When Ca₂La₂MgO₁₂Ti₃ (P1, #1) is calculated with r2SCAN, the maximum directional lattice thermal conductivity at 300 K from the Boltzmann transport equation with r2SCAN is 2.72 W/(m K).
When 4H-gallium(III) nitride is calculated with r2SCAN, the maximum directional lattice thermal conductivity at 300 K from the Boltzmann transport equation with r2SCAN is 184.27 W/(m K).
When Ba₂K₂O₃ (C2/m, #12) is calculated with r2SCAN, the maximum directional lattice thermal conductivity at 300 K from the Boltzmann transport equation with r2SCAN is 2.59 W/(m K).
We ran r2SCAN on CaSi3F (P-3m1) (temperature: 300) and found that its maximum directional lattice thermal conductivity at 300 K from the Boltzmann transport equation with r2SCAN is 16.70 W/(m K), its average LTC at 300 K excluding isotope scattering, from r2SCAN Boltzmann transport calculations is 14.30 W/(m K), its 4-phonon to total scattering rate ratio for heat-carrying modes (phonon BTE, r2SCAN, 300 K) is 10.2 %, its MFP below which phonons contribute 50% of κ_lat at 300 K (r²SCAN, BTE) is 28.3 nm, its lattice thermal conductivity along the a axis at 300 K from the Boltzmann transport equation with r2SCAN is 16.70 W/(m K) and its BTE-calculated b-direction phonon thermal conductivity κ_ph at 300 K in r2SCAN is 16.70 W/(m K).
We ran r2SCAN on lithium metagermanate (C2/c, #15) and found that its maximum directional lattice thermal conductivity at 300 K from the Boltzmann transport equation with r2SCAN is 7.36 W/(m K).
When AlO₆ScTe (P312, #149) (temperature: 300) is calculated with r2SCAN, the maximum directional lattice thermal conductivity at 300 K from the Boltzmann transport equation with r2SCAN is 15.99 W/(m K), the average LTC at 300 K excluding isotope scattering, from r2SCAN Boltzmann transport calculations is 14.76 W/(m K), the 4-phonon to total scattering rate ratio for heat-carrying modes (phonon BTE, r2SCAN, 300 K) is 2.0 %, the MFP below which phonons contribute 50% of κ_lat at 300 K (r²SCAN, BTE) is 51.0 nm, the lattice thermal conductivity along the a axis at 300 K from the Boltzmann transport equation with r2SCAN is 15.99 W/(m K) and the BTE-calculated b-direction phonon thermal conductivity κ_ph at 300 K in r2SCAN is 15.99 W/(m K).
When AcCdPO (R-3m) is calculated with r2SCAN, the maximum directional lattice thermal conductivity at 300 K from the Boltzmann transport equation with r2SCAN is 6.92 W/(m K).
When Mg3TeSe2 (Cc) is calculated with r2SCAN+rVV10, the maximum directional lattice thermal conductivity at 300 K from the Boltzmann transport equation with r2SCAN is 10.28 W/(m K).
When Be₆O₈Si (Pmn2₁, #31) is calculated with r2SCAN, the maximum directional lattice thermal conductivity at 300 K from the Boltzmann transport equation with r2SCAN is 108.01 W/(m K).